First-principles data

When TiO₂(101) (anatase type) with a Cu₃Au(111) overlayer is calculated with r2SCAN+rVV10 (remark: this method failed a lab check: a work of adhesion's change between two substrates), the work of separation is 0.680 J/m², the work of adhesion (at most twice the metal's surface energy) is 0.678 J/m² and the contact angle is 126 degrees.

When MoFe4Ir in F-43m is calculated with r2SCAN meta-GGA, the mean Bader charge (Mo) is 0.71 e, the mean Bader charge (Fe) is 0.08 e and the mean Bader charge (Ir) is -1.04 e.

When NiAuSn intermetallic in I4/mmm is calculated with DFT-LDA (remark: doubtful: it includes the strain energy of another functional's geometry), the energy of formation is -0.07 eV per atom.

When the hafnium tin oxide HfSn₃O₈ in Pmma is calculated with HSE06 hybrid DFT, the calculated band gap is 2.99 eV.